formula & space group & system & theory & adsorption energy of H by r2SCAN [eV] & adsorption energy of N by r2SCAN [eV] & adsorption energy of H less that of N by r2SCAN [eV] \\
\hline
BMoTa(001) & #127 & slab: large & r2SCAN & -0.99 & -3.09 & 2.11 \\